With r2SCAN+rVV10, we obtain for Cl6LiRbTh [P-31c, #163] a Rb-site V_zz of -1.46 ×10²¹ V/m², a η of the EFG at Rb of 0.00, a magnitude of the Rb quadrupole coupling constant of 4.72 MHz, a frequency of the uppermost Rb NQR line of 2.36 MHz, a Li-site V_zz of -0.019 ×10²¹ V/m² and a η of the EFG at Li of 0.00.
Calculations on MgZn2Ga3 [Cmmm] with r²SCAN yield a Mg-site V_zz of -0.01 ×10²¹ V/m².
Calculations on At2Cl2Cs2Pb [I4/mmm, #139] with r2SCAN+rVV10 yield an At-site V_zz of 38.5 ×10²¹ V/m², a η of the EFG at At of 0.00, a Cl-site V_zz of 8.13 ×10²¹ V/m², a η of the EFG at Cl of 0.26, a magnitude of the Cl quadrupole coupling constant of 16.1 MHz and a frequency of the uppermost Cl NQR line of 8.12 MHz.
Calculations on AuBr6Cs2Cu2 [C2/m, #12] with r2SCAN+rVV10 yield a Cs-site V_zz of 2.71 ×10²¹ V/m², a η of the EFG at Cs of 0.01, a magnitude of the Cs quadrupole coupling constant of 0.224 MHz, a frequency of the uppermost Cs NQR line of 0.048 MHz, a Cu-site V_zz of 6.25 ×10²¹ V/m² and a η of the EFG at Cu of 0.57.
With r²SCAN, we obtain for PtRh4Sn3Sr2 [P-4m2, #115] a Sr-site V_zz of -1.32 ×10²¹ V/m², a η of the EFG at Sr of 0.22, a magnitude of the Sr quadrupole coupling constant of 9.76 MHz and a frequency of the uppermost Sr NQR line of 1.62 MHz.
Calculations on RhSi64 [P-43m] with r²SCAN yield a Rh-site V_zz of 0.00 ×10²¹ V/m².
With r2SCAN+rVV10, we obtain for C10H10N12NiO2 [P21/c, #14] a Ni-site V_zz of 1.64 ×10²¹ V/m², a η of the EFG at Ni of 0.61, a magnitude of the Ni quadrupole coupling constant of 6.43 MHz, a frequency of the uppermost Ni NQR line of 3.41 MHz, an O-site V_zz of -12.3 ×10²¹ V/m² and a η of the EFG at O of 0.73.
With r2SCAN+rVV10, we obtain for Ba2AlTiTe5 [Cmc21] an Al-site V_zz of -1.14 ×10²¹ V/m², a η of the EFG at Al of 0.52, a magnitude of the Al quadrupole coupling constant of 4.06 MHz, a frequency of the uppermost Al NQR line of 1.16 MHz, a Ti-site V_zz of 6.00 ×10²¹ V/m² and a η of the EFG at Ti of 0.19.